Computed values

| Compound | Space group | Functional | Result |
|---|---|---|---|
| TaAsO | P21/c | DFT (r2SCAN) | cell volume V 185.4 Å³; number of atoms in the cell 12 |
| InAg6Al | P4/mmm | rMS-RPBEl | cell volume V 139.7 Å³; number of formula units Z 1 |
| CaAgAs | P-62m | DFT-PBEsol | cell volume V (9 atoms) 185.3 Å³ |
| BeSiN2 | P-6m2 | rev-vdW-DF2 | cell volume V (Z = 1) 38.30 Å³ |
| Nb3Au | Pm-3n | PET-OMat-S (machine-learned potential) | cell volume V (8 atoms) 144.1 Å³; volume per atom 18.02 Å³ |
| MgBe13 | Fm-3c | DFT (r2SCAN) | cell volume V (Z = 8) 1026 Å³ |
| zinc-blende CdTe | F-43m | bond-order (force field) | cell volume V (Z = 4) 272.7 Å³ |
| Sn2Se5 | C2/m | BEEF-vdW | cell volume V (Z = 2) 445.5 Å³; volume per atom 31.82 Å³ |
| TiCoPt | Cmcm | DFT (r2SCAN) | cell volume V 165.0 Å³; number of formula units Z 4 |
| double perovskite Cs2NaScBr6 | - | hybrid DFT (HSE06) | cell volume V (40 atoms) 1400 Å³ |
| TaMoTe4 | Pm | rev-vdW-DF2 | cell volume V (Z = 1) 154.7 Å³ |
| ordered Sn0.375Ge0.625 | Cm | DFT-PBEsol | cell volume V (16 atoms) 433.2 Å³; volume per atom 27.07 Å³ |
| Zr2Si4CGe5 | P3m1 | DFT (r2SCAN) | cell volume V (12 atoms) 230.9 Å³ |
| In2STe2 | I41md | DFT (r2SCAN) | cell volume V 822.6 Å³; number of formula units Z 4 |
| TiMo | Pm-3m | PET-OMat-S (machine-learned potential) | cell volume V 31.56 Å³; number of formula units Z 1 |
| CuAl2Se4 | I-42m | DFT-PBEsol | cell volume V (Z = 2) 315.8 Å³ |
| Ti5Ru4Ga | P4/mmm | r2SCAN+SOC | cell volume V (Z = 1) 146.2 Å³ |
| SiGe | Pmma | DFT-PBEsol | cell volume V 85.01 Å³; number of formula units Z 2 |
| MgTi2Sn | P4/mmm | rMS-RPBEl | cell volume V (Z = 1) 75.75 Å³ |
| WFe3 | Fm-3m | DFT (r2SCAN) | cell volume V (16 atoms) 200.6 Å³ |
| Hf3NbFe4 | P4/mmm | DFT (r2SCAN) | cell volume V (8 atoms) 121.8 Å³ |
| Cr3SCl7 | P3m1 | r2SCAN+U+rVV10 | cell volume V 235.9 Å³; number of formula units Z 1 |
| SrTiO3 | R3m | DFT-PBE | cell volume V (hexagonal axes) 184.6 Å³; number of atoms in the cell 15 |
| IrIn2 | Fddd | hybrid DFT (HSE06) | cell volume V (48 atoms) 954.9 Å³ |
| Nb2SiB | P63/mmc | SCAN | cell volume V (Z = 2) 115.0 Å³ |
| ordered Ga0.75Al0.25P0.25Sb0.75 | Pmm2 | r2SCAN+SOC | cell volume V 212.7 Å³; number of atoms in the cell 8 |
| TeSeO4 | Ima2 | DFT (r2SCAN) | cell volume V (24 atoms) 377.8 Å³; volume per atom 15.74 Å³ |
| NaInTe2 | R-3m | r2SCAN+rVV10 | cell volume V (hexagonal axes) 356.6 Å³; number of atoms in the cell 12 |
| CuPt-ordered InP0.5As0.5 | R3m | MACE-MPA-0+D3(BJ) (machine-learned potential) | cell volume V (hexagonal axes) 326.8 Å³; number of atoms in the cell 12 |
| Sc4RhCo2Hg | R-3m | DFT (r2SCAN) | cell volume V (hexagonal axes, 24 atoms) 422.6 Å³; volume per atom 17.61 Å³ |
| C7H4O3Pb | P21/c | r2SCAN+rVV10 | cell volume V (60 atoms) 665.4 Å³ |
| TaNbO5 | Pm | PET-MAD-S 1.6 (machine-learned potential) | cell volume V (Z = 1) 96.56 Å³ |